Simulation summary

r2SCAN+U predicts that the (100) surface of Sr2NiWO6 [I4/m] has an energy of adsorption Ead of H bound to an anion of -0.14 eV.